monoclinic Cu₂SiF₈ [C2/m, monoclinic] | r²SCAN+U+rVV10, with HSE06's ε∞ | highest vibration at Γ, with the longitudinal shift 832 cm⁻¹ | total width of the hyperbolic ranges 286 cm⁻¹